Computed values

K in Im-3m was studied in LDA, where its cell volume equals 128.1 Å³, its number of atoms in the cell equals 2 and its volume per atom equals 64.04 Å³.
Within HSE06, F3TlV in Pm-3m is found to have a volume of the unit cell (Z = 1) of 74.84 Å³.